Simulation summary

Q: What does r2SCAN-L give for Ga8P4As3Sb [#156]?
A: The volume of the conventional unit cell (16 atoms) is 354.9 Å³.